Calculated properties

DFT (PBEsol) run on rhombohedral ordered Sc₀.₅Ga₀.₅N (R-3m), (0001)-plane biaxial strain: +2% finished: arithmetic mean of the Voigt and Reuss shear moduli = 86.11 GPa, modulus of elasticity (Hill average) = 224.6 GPa, elastic stiffness coefficient c11 = 377.0 GPa, elastic stiffness coefficient c12 = 111.1 GPa, elastic stiffness coefficient c13 = 89.60 GPa
r2SCAN meta-GGA run on monoclinic Se5 Ta1 V1 (Pm) (remark: doubtful: it includes the strain energy of another functional's geometry) finished: formation energy = -0.51 eV/atom
r²SCAN+U, with Eu²⁺ and U = 5 eV run on orthorhombic Eu1 Ga1 Li1 S3 (Cmcm) finished: r2SCAN+U energy of the lowest unoccupied 4f state = 10.1 eV, uppermost filled 4f level position calculated with r2SCAN + Hubbard U = -0.3 eV
r2SCAN meta-GGA run on Ba3Al2N4 (Pnna) finished: atomic volume = 17.7 Å3/atom
HSE06 hybrid DFT run on rhombohedral Sc1 Se2 Tl1 (R-3m) finished: calculated Eg^dir = 2.015 eV
r²SCANh run on monoclinic Al2 Li2 S6 Si1 (C2) finished: magnetic moment = 0.00 μB per atom
DFT (PBEsol) run on trigonal ordered Hg₀.₅Zn₀.₅Te (P3m1) finished: arithmetic mean of the Voigt and Reuss shear moduli = 17.12 GPa, modulus of elasticity (Hill average) = 45.52 GPa, elastic stiffness coefficient c11 = 66.52 GPa, elastic stiffness coefficient c12 = 34.72 GPa, elastic stiffness coefficient c13 = 28.30 GPa, elastic stiffness coefficient c33 = 85.50 GPa
DFT (PBEsol) run on TbLaTe6, sheet finished: workfunction = 4.91 eV